According to r2SCAN+rVV10 with HSE06 band edges, RbNdO$_2$ (10$\bar{1}$4) (R$\bar{3}$m) covered by LaTaO$_4$ (100) (P2$_1$/c) (remark: 4f levels left out) has a ΔE$_v$ (LaTaO$_4$ relative to RbNdO$_2$) of -1.08 eV and a ΔE$_c$ (LaTaO$_4$ relative to RbNdO$_2$) of -0.87 eV.
At the r2SCAN+rVV10 level, EuGeS$_3$ in P$\bar{1}$ shows an electron effective mass along an axis tilted 8 degrees from [1$\bar{1}$0] of 1.0 mₑ, an electron effective mass along an axis tilted 16 degrees from [110] of 1.9 mₑ and a m$_e$* at 18° from the ab-plane normal of 4.7 mₑ.
At the r2SCAN+rVV10 level, the (10$\bar{1}$7) face of CaBa$_4$S$_5$ in R$\bar{3}$m (terminated by half a plane of Ca over S, from the bulk band edges) shows a CBM depth below vacuum of 2.03 eV.
At the r2SCAN+rVV10 level, PdPt3Si4S4 in R3 shows a shear modulus G of 88 GPa and an elastic modulus (E) of 223 GPa.